Calculated properties

Crystal  Space group  Functional  Result
Cu2ZrIn  P6_3/mmc  r²SCAN  N_3d(E_F) of Cu in states/(eV·Cu atom) 0.086; N_4d(E_F) of Zr in states/(eV·Zr atom) 0.79; N_5s(E_F) of In in states/(eV·In atom) 0.013; N_5p(E_F) of In in states/(eV·In atom) 0.32
CuCoSe6  P-1  r²SCAN  N_3d(E_F) of Cu in states/(eV·Cu atom) 0.090; N_3d(E_F) of Co in states/(eV·Co atom) 0.12; N_4p(E_F) of Se in states/(eV·Se atom) 0.12